First-principles data

Calculations on LaYFe2Si2 (space group P4mm) with r2SCAN yield an elastic constant (C11) of 143 GPa, an elastic constant (C12) of 33.0 GPa, an elastic constant (C13) of 58.8 GPa, an elastic constant (C33) of 83.7 GPa, an elastic constant (C44) of 35.7 GPa and an elastic constant (C66) of 68.2 GPa.

With Boltzmann equation in PET-MAD, on a structure that the potential relaxed and DFT didn't, we obtain for NaCuPdO2 (space group Pnma) (temperature: 300) a mean lattice thermal conductivity at 300 K by the Boltzmann equation in a learned potential of 7.22 W/(m K), a lattice thermal conductivity in its best direction at 300 K by the Boltzmann equation in a learned potential of 14.63 W/(m K), a lattice thermal conductivity in its worst direction at 300 K by the Boltzmann equation in a learned potential of 2.26 W/(m K), a ratio of the best direction's lattice thermal conductivity to the worst's at 300 K by the Boltzmann equation in a learned potential of 6.47, a mean lattice thermal conductivity with one isotope of each element at 300 K by the Boltzmann equation in a learned potential of 7.40 W/(m K) and a mean width of the phonons, as a share of their frequency, at 300 K by the Boltzmann equation in a learned potential of 1.60 %.

With r2SCAN, we obtain for MoN9 (space group I4/m) a density of 2.18 g/cm³, an energy above competing phases of 190 meV/atom, a cohesive energy of 4.83 eV/atom and a states at Fermi level of 0.08 per eV per atom.

Calculations on the (001) face of perovskite GdScO3 with r2SCAN yield a surface energy of 1.51 J/m².

With r2SCAN+rVV10 shifted to the HSE06 gap, we obtain for CdOH (space group C2/m) a theoretical onset above band gap of 1.85 eV, an onset of direct absorption at 10 per μm of 3.25 eV, a direct absorption at 589 nm of 0.00 per μm and an efficiency of an ideal solar cell 0.5 μm thick by direct absorption of 1.6 %.

Calculations on the (101) surface of Zr2Co2Au (space group P4/mbm) (10.3 Å film) with PBEsol yield a work function of 3.71 eV.

With SOGGA11, we obtain for ScZr3C (space group Pm-3m) a lowest optical phonon at the zone centre (negative if imaginary) of 127.6 cm⁻¹.

Calculations on La3PtGa3 (space group C2/m) with r2SCAN yield a mean Bader basin volume (La) of 25.1 Å³, a mean Bader basin volume (Pt) of 27.5 Å³ and a mean Bader basin volume (Ga) of 25.1 Å³.